DFT results

At the SevenNet-l3i5 (machine-learned potential) level, Ru2Sc2Ca3SrO12 [R3] shows a unit cell volume (hexagonal axes) of 753.8 Å³ and a number of atoms in the cell of 60. According to r²SCAN, MgCdO2 [Pna21] has a unit cell volume of 221.1 Å³, a number of formula units Z of 4 and a volume per atom of 13.82 Å³. At the PBE level, tetragonal TiPbO3 (remark: doubtful: it relaxed to a cell whose proportions differ from the given one's by over 8%) shows a unit cell volume of 70.30 Å³ and a number of formula units Z of 1. At the r2SCAN+rVV10 level, Tl2HfB2O6 [R-3m] shows a unit cell volume (hexagonal axes) of 457.7 Å³ and a number of atoms in the cell of 33. At the optB88-vdW level, Fe3Mn [Cmmm] shows a unit cell volume (Z = 2) of 90.00 Å³. At the PBEsol level, SiO2 [P2_1] shows a unit cell volume of 184.9 Å³ and a number of atoms in the cell of 12. At the PBEsol level, Hg2SiGeP4 [I-4] shows a unit cell volume of 343.4 Å³, a number of formula units Z of 2 and a volume per atom of 21.46 Å³. At the PBE level, LuLaO2Cl2 [Imma] shows a unit cell volume (Z = 4) of 445.3 Å³ and a volume per atom of 18.55 Å³. At the PBEsol level, IrRuMgGe [F-43m] shows a unit cell volume of 220.7 Å³ and a number of formula units Z of 4. At the PBEsol level, ZnMn [Pm-3m] shows a unit cell volume of 25.45 Å³, a number of atoms in the cell of 2 and a volume per atom of 12.72 Å³. At the r²SCAN level, ZnFe3Nb2 [P6_3/mmc] shows a unit cell volume of 165.1 Å³ and a number of formula units Z of 2. At the MACE-MPA-0 (machine-learned potential) level, Ga2Au2Ba [P4/nmm] shows a unit cell volume (Z = 2) of 236.8 Å³.